First-principles data

r2SCAN+rVV10 predicts that NiHfSnS3 [Cmcm] has a volume of 19.4 Å³ per atom.

r²SCAN predicts that Sc2ZrGa [P4/mmm] has a wavelength (dip in reflectance) of 420 nm and a reflectance (dip in reflectance) of 47 %.